Simulation summary

[PBE+D3(BJ)] ZnSn3O4 (P4mm): unit-cell volume (8 atoms) = 137.7 Å³
[r2SCAN] Ag5AlGa (Cmcm): unit-cell volume = 485.0 Å³, number of formula units Z = 4
[LDA] Cu2GeSb2Sr (P-3m1): unit-cell volume = 127.3 Å³, number of formula units Z = 1
[PBEsol] WCu2Ni (I4/mmm): unit-cell volume = 97.01 Å³, number of atoms in the cell = 8, volume per atom = 12.13 Å³
[MACE-MPA-0 (machine-learned potential)] AlLa2O6Sc (I4/m): unit-cell volume = 244.3 Å³, number of atoms in the cell = 20
[rev-vdW-DF2] AsBiSTe2 (R3m): unit-cell volume (hexagonal axes) = 426.3 Å³, number of atoms in the cell = 15, volume per atom = 28.42 Å³
[PET-MAD-S 1.6 (machine-learned potential)] C3Nb2Ti (P-3m1): unit-cell volume (Z = 1) = 65.56 Å³
[HSE06+D3] sulfur dioxide (Cc): unit-cell volume (Z = 8) = 486.0 Å³
[rVV10] Al3B4N7 (Cm): unit-cell volume (28 atoms) = 313.3 Å³
[r2SCAN] Au4Si2Y (Cmmm): unit-cell volume (14 atoms) = 255.2 Å³
[r²SCAN-L] C4HfSiTa2 (P3m1): unit-cell volume = 108.8 Å³, number of formula units Z = 1
[PBEsol] C2GeSi4Sn5 (Cm): unit-cell volume = 515.8 Å³, number of formula units Z = 2
[PBEsol] ordered GaP0.25As0.75 (P-4m2): unit-cell volume = 176.0 Å³, number of atoms in the cell = 8
[PBEsol] ordered Sc0.5Ga0.5N (P4/mmm): unit-cell volume = 41.88 Å³, number of atoms in the cell = 4
[r2SCAN] LaO2TeY (I4mm): unit-cell volume = 208.1 Å³, number of atoms in the cell = 10, volume per atom = 20.81 Å³
[r2SCAN] AgGaHg2S3Se (Cm): unit-cell volume (16 atoms) = 393.1 Å³
[HSE03] NiPdTi4 (P4/mmm): unit-cell volume = 91.01 Å³, number of formula units Z = 1
[r2SCAN] Ba2N2Ni3 (Aea2): unit-cell volume (28 atoms) = 539.3 Å³
[PBE] Al2Pd3 (Fmmm) (remark: doubtful: it relaxed to a cell whose proportions differ from the given one's by over 8%): unit-cell volume (Z = 4) = 293.8 Å³
[r²SCAN+rVV10] CsMo6Te7 (R-3): unit-cell volume (hexagonal axes, Z = 6) = 2347 Å³, volume per atom = 27.94 Å³
[AM05] YRu2AsSi (I4mm): unit-cell volume = 165.4 Å³, number of formula units Z = 2, volume per atom = 16.54 Å³
[HSE06] ClMnO7Pb2Si2 (P4bm): unit-cell volume (26 atoms) = 386.4 Å³
[HSE06] BLuPd3 (Pm-3m): unit-cell volume (Z = 1) = 77.33 Å³, volume per atom = 15.47 Å³
[r²SCAN+U] CoMnO6W (P-31c): unit-cell volume = 189.5 Å³, number of formula units Z = 2, volume per atom = 10.53 Å³
[revPBE] SrAg4Bi2 (R-3m): unit-cell volume (hexagonal axes, 21 atoms) = 552.2 Å³, volume per atom = 26.30 Å³
[vdW-DF] LiV2O4 (P21/m): unit-cell volume = 160.5 Å³, number of formula units Z = 2, volume per atom = 11.46 Å³
[PBEsol] rutile-type zinc fluoride: unit-cell volume = 69.67 Å³, number of formula units Z = 2, volume per atom = 11.61 Å³
[AM05] ordered Ba0.5Sr0.5TiO3 (Fm-3m): unit-cell volume (40 atoms) = 492.0 Å³
[HSE06] InO11Sr2Ta3 (P63/m): unit-cell volume = 423.0 Å³, number of formula units Z = 2
[HSE06] ilmenite-type nickel titanate: unit-cell volume (hexagonal axes, Z = 6) = 301.8 Å³
[r²SCAN+rVV10] AgRh7 (Fm-3m): unit-cell volume = 446.5 Å³, number of formula units Z = 4
[HSE06] Ba3OS2 (P-3m1): unit-cell volume (Z = 1) = 170.9 Å³